Simulation summary

Crystal & Space group & Method & Result \\
\hline
Cu$_{3}$TaTe$_{2}$S$_{2}$ & Cmm2 & DFT-r2SCAN & electron polaron coupling constant α 0.119; polaron binding energy for electrons 4.1 meV; electron-polaron mass m$_{pol}$ 1.0 m_e; Fröhlich polaron coupling constant for holes 0.082; hole-polaron binding energy E$_{b}$ 2.8 meV; polaron-renormalised hole mass 0.50 m_e \\
tetragonal lithium amide & - & DFT-r2SCAN & electron polaron coupling constant α 2.40; polaron binding energy for electrons 169 meV; electron-polaron mass m$_{pol}$ 0.91 m_e; Fröhlich polaron coupling constant for holes 9.40; mean LO phonon frequency ω$_{LO}$ 68 meV \\
Lu$_{2}$GeO$_{5}$ & C2/c & DFT-r2SCAN & electron polaron coupling constant α 1.99; polaron binding energy for electrons 122 meV; electron-polaron mass m$_{pol}$ 0.61 m_e; mean LO phonon frequency ω$_{LO}$ 60 meV \\
vanadium pentoxide (V$_{2}$O$_{5}$) & P2$_{1}$/c & r²SCAN+rVV10 and r²SCAN & electron polaron coupling constant α 1.42; polaron binding energy for electrons 154 meV; electron-polaron mass m$_{pol}$ 1.4 m_e; mean LO phonon frequency ω$_{LO}$ 107 meV \\
RbSbF6 & R-3 & DFT-r2SCAN & electron polaron coupling constant α 6.33; mean LO phonon frequency ω$_{LO}$ 28 meV \\
ZnInAlTeSe3 & P1 & r²SCAN+rVV10 and r²SCAN & electron polaron coupling constant α 0.424; polaron binding energy for electrons 12 meV; electron-polaron mass m$_{pol}$ 0.19 m_e; Fröhlich polaron coupling constant for holes 0.754; hole-polaron binding energy E$_{b}$ 21 meV; mean LO phonon frequency ω$_{LO}$ 28 meV \\
SrTb$_{2}$O$_{4}$ & Pnma & DFT-r2SCAN & electron polaron coupling constant α 2.83; polaron binding energy for electrons 177 meV; electron-polaron mass m$_{pol}$ 1.4 m_e; mean LO phonon frequency ω$_{LO}$ 61 meV \\
PbC$_{4}$NH$_{5}$S$_{2}$ & P$\bar{1}$ & DFT-r2SCAN & electron polaron coupling constant α 3.57; polaron binding energy for electrons 75 meV; Fröhlich polaron coupling constant for holes 2.69; hole-polaron binding energy E$_{b}$ 55 meV; polaron-renormalised hole mass 1.6 m_e; mean LO phonon frequency ω$_{LO}$ 20 meV \\
Ti$_{3}$Ni$_{4}$Bi$_{2}$Sb$_{2}$ & I$\bar{4}$2m & DFT-r2SCAN & electron polaron coupling constant α 0.224; polaron binding energy for electrons 7.5 meV; electron-polaron mass m$_{pol}$ 1.3 m_e; Fröhlich polaron coupling constant for holes 0.183; hole-polaron binding energy E$_{b}$ 6.2 meV; polaron-renormalised hole mass 0.82 m_e \\
ordered In$_{0.25}$Al$_{0.75}$N & Cm & DFT-r2SCAN & electron polaron coupling constant α 0.596; polaron binding energy for electrons 59 meV; electron-polaron mass m$_{pol}$ 0.29 m_e; mean LO phonon frequency ω$_{LO}$ 97 meV \\
NaClO2·3H2O & P-1 & r²SCAN+rVV10 and r²SCAN & electron polaron coupling constant α 6.32; Fröhlich polaron coupling constant for holes 8.75; mean LO phonon frequency ω$_{LO}$ 55 meV \\
RbB$_{5}$O$_{6}$(OH)$_{4}$·2H$_{2}$O & Aea2 & r²SCAN+rVV10 and r²SCAN & electron polaron coupling constant α 3.46; polaron binding energy for electrons 189 meV; electron-polaron mass m$_{pol}$ 1.3 m_e; Fröhlich polaron coupling constant for holes 14.4; mean LO phonon frequency ω$_{LO}$ 52 meV \\
Mg$_{3}$PtO$_{2}$(BO$_{3}$)$_{2}$ & C2/m & DFT-r2SCAN & electron polaron coupling constant α 5.99; mean LO phonon frequency ω$_{LO}$ 77 meV \\
hemimorphite (Zn$_{4}$Si$_{2}$O$_{7}$(OH)$_{2}$·H$_{2}$O) & - & DFT-r2SCAN & electron polaron coupling constant α 2.16; polaron binding energy for electrons 129 meV; electron-polaron mass m$_{pol}$ 0.65 m_e; mean LO phonon frequency ω$_{LO}$ 58 meV \\
Cd$_{2}$OS & I$\bar{4}$2d & DFT-r2SCAN & electron polaron coupling constant α 0.424; polaron binding energy for electrons 19 meV; electron-polaron mass m$_{pol}$ 0.12 m_e; Fröhlich polaron coupling constant for holes 1.21; hole-polaron binding energy E$_{b}$ 56 meV; mean LO phonon frequency ω$_{LO}$ 45 meV \\
Na$_{2}$Ge$_{2}$S$_{5}$ & Cmcm & DFT-r2SCAN & electron polaron coupling constant α 3.57; polaron binding energy for electrons 80 meV; electron-polaron mass m$_{pol}$ 2.0 m_e; mean LO phonon frequency ω$_{LO}$ 21 meV \\
lucabindiite (KAs$_{4}$O$_{6}$Cl) & - & r²SCAN+rVV10 and r²SCAN & electron polaron coupling constant α 4.76; polaron binding energy for electrons 172 meV; electron-polaron mass m$_{pol}$ 3.8 m_e; mean LO phonon frequency ω$_{LO}$ 34 meV \\
ordered Mg$_{0.75}$Hg$_{0.25}$S & P$\bar{4}$3m & DFT-r2SCAN & electron polaron coupling constant α 1.00; polaron binding energy for electrons 35 meV; electron-polaron mass m$_{pol}$ 0.28 m_e; Fröhlich polaron coupling constant for holes 2.61; hole-polaron binding energy E$_{b}$ 94 meV; polaron-renormalised hole mass 2.8 m_e \\
Ca$_{5}$NbN$_{5}$ & Cm & DFT-r2SCAN & electron polaron coupling constant α 1.42; polaron binding energy for electrons 83 meV; electron-polaron mass m$_{pol}$ 0.86 m_e; mean LO phonon frequency ω$_{LO}$ 57 meV \\
MgZn$_{2}$MoN$_{4}$ & I$\bar{4}$2m & DFT-r2SCAN & electron polaron coupling constant α 0.896; polaron binding energy for electrons 68 meV; electron-polaron mass m$_{pol}$ 0.78 m_e; Fröhlich polaron coupling constant for holes 1.07; hole-polaron binding energy E$_{b}$ 81 meV; polaron-renormalised hole mass 1.3 m_e \\
Mg3ZnO4 & Cm & DFT-r2SCAN & electron polaron coupling constant α 1.25; polaron binding energy for electrons 104 meV; electron-polaron mass m$_{pol}$ 0.42 m_e; Fröhlich polaron coupling constant for holes 4.10; hole-polaron binding energy E$_{b}$ 355 meV \\
GeRuSe & Pmn2$_{1}$ & DFT-r2SCAN & electron polaron coupling constant α 0.384; polaron binding energy for electrons 12 meV; electron-polaron mass m$_{pol}$ 0.85 m_e; Fröhlich polaron coupling constant for holes 0.511; hole-polaron binding energy E$_{b}$ 15 meV; polaron-renormalised hole mass 1.6 m_e \\
CuMo$_{2}$SbO$_{8}$ & C2/c & DFT-r2SCAN & electron polaron coupling constant α 1.97; polaron binding energy for electrons 105 meV; mean LO phonon frequency ω$_{LO}$ 53 meV \\
I$_{5}$K$_{2}$Pr & Pnma & r²SCAN+rVV10 and r²SCAN & electron polaron coupling constant α 4.66; polaron binding energy for electrons 82 meV; electron-polaron mass m$_{pol}$ 6.2 m_e; Fröhlich polaron coupling constant for holes 4.07; hole-polaron binding energy E$_{b}$ 71 meV; mean LO phonon frequency ω$_{LO}$ 16 meV \\